DFT results

According to r2SCAN+U, Mo7La7O30 [R-3] (absolute temperature 600 K) has an a-axis lattice thermal conductivity of a single 100 nm grain of 1.2 W/(m K), a single-grain lattice thermal conductivity κ_l (b axis, 100 nm grain) of 1.2 W/(m K) and a single-grain lattice thermal conductivity κ_l (c axis, 100 nm grain) of 1.5 W/(m K).
At the DFT-r2SCAN level, SnPdS [Pca2_1] (absolute temperature 300 K) shows an a-axis lattice thermal conductivity of a single 100 nm grain of 5.5 W/(m K), a single-grain lattice thermal conductivity κ_l (b axis, 100 nm grain) of 4.3 W/(m K) and a single-grain lattice thermal conductivity κ_l (c axis, 100 nm grain) of 6.3 W/(m K).